Calculated properties

AlZr<sub>4</sub>C<sub>2</sub>Sb (space group P-6m2) / r²SCAN / bulk elastic modulus 134 GPa
PdNi<sub>2</sub>Te<sub>4</sub> (space group Fd-3m) / r²SCAN / Ni magnetic moment 0.19 Bohr magnetons
AlYCa<sub>2</sub> (space group P4mm) / r²SCAN / unscreened free-electron (Drude) plasma energy 2.67 eV / lowest of the three principal unscreened plasma energies 2.48 eV / energy of the lowest-lying plasmon 11.07 eV / quasi-static Q<sub>LSPR</sub> (−ε<sub>1</sub>/ε<sub>2</sub>) at 633 nm 0.76 / fraction of incident sunlight absorbed by an opaque specimen 38 % / T<sub>vis</sub> of a 10 nm film 43 %
alpha-Ti / r²SCAN / bulk elastic modulus 118 GPa; vs expt.: bulk modulus 108 GPa (polycrystal, annealed, commercial purity)
MgSeO<sub>3</sub> (space group Pnma) / r²SCAN / hole mass parallel to the c-axis 1.1 m_e / hole mass along the b-axis 1.3 m_e / effective hole mass parallel to a 6.6 m_e
AlVZr<sub>2</sub>N (space group P4/mmm) / r²SCAN / reflection dip wavelength λ<sub>dip</sub> 530 nm / reflectivity at the dip 48 %
Lu<sub>3</sub>Si<sub>5</sub>/ZnO (000-1) / r2SCAN with HSE06 band edges (remark: this method failed its lab check) / barrier height Φ<sub>Bn</sub> -0.61 eV / barrier height Φ<sub>Bp</sub> 3.11 eV
Fr2ZrW3O12 (space group C2), interstitial O, in the growth that favours it most / r2SCAN with HSE06 band edges / E<sub>form</sub> (E<sub>F</sub> at midgap) 2.37 eV